r2SCAN on a learned potential's paths predicts that Ba migration by the interstitial mechanism in Ba3Sc2O5S (P4/mmm) (charge: 2, path: the easiest that leads in all three directions) has an activation energy for migration in all three dimensions of 2.70 eV.